Calculated properties

Formula & Symmetry & Method & Result \\
\hline
SrCaTa2O6 & P4/mmm & SevenNet-0 (machine-learned potential) & unit cell volume (10 atoms) 132.7 Å³; volume per atom 13.27 Å³ \\
monoclinic Zn2MnCr3O8 & P2/c & r2SCANh & volume of the conventional unit cell 288.4 Å³; number of atoms in the cell 28; volume per atom 10.30 Å³ \\
triclinic Cu19Sn16 & P1 & DFT-r2SCAN & unit cell volume 620.6 Å³; number of formula units Z 1 \\
rhombohedral As2TeSe2 & R3m & r2SCAN+rVV10 & volume of the conventional unit cell (hexagonal axes, 15 atoms) 371.1 Å³ \\
cubic Li2CuGe & F-43m & DFT-PBE & unit-cell volume (16 atoms) 212.0 Å³; volume per atom 13.25 Å³ \\
trigonal HfZr3C2Sb2 & P3m1 & DFT-r2SCAN & volume of the unit cell 142.9 Å³; number of formula units Z 1; volume per atom 17.86 Å³ \\
A15 Mo3Ge & - & DFT-r2SCAN & cell volume 120.6 Å³; number of atoms in the cell 8 \\
cubic NpNi & Fd-3m & DFT-r2SCAN & unit cell volume 239.5 Å³; number of formula units Z 8; volume per atom 14.97 Å³ \\
rhombohedral BaOsF6 & R-3m & DFT-HSE06 & unit cell volume (hexagonal axes) 362.5 Å³; number of atoms in the cell 24 \\
cubic GeTe & - & DFT-PBE & volume of the unit cell (Z = 4) 215.9 Å³ \\
monoclinic Ti6C5Se & C2/m & SevenNet-0 (machine-learned potential) & unit-cell volume (24 atoms) 269.5 Å³ \\
orthorhombic Ba(BF4)F & Pmn21 & DFT-PBE & unit-cell volume (Z = 2) 200.6 Å³ \\
tetragonal CuFeSe2 & P-42m & r2SCANh & unit cell volume (8 atoms) 176.2 Å³ \\
L12 Pd3Au & Pm-3m & DFT-r2SCAN & unit cell volume 62.14 Å³; number of formula units Z 1 \\
cubic Ti3NbN & Pm-3m & vdW-DF3-opt2 & unit cell volume (5 atoms) 71.47 Å³; volume per atom 14.29 Å³ \\
rhombohedral Mg2Zn2S3Te & R3m & SevenNet-l3i5 (machine-learned potential) & conventional cell volume (hexagonal axes) 575.3 Å³; number of formula units Z 3 \\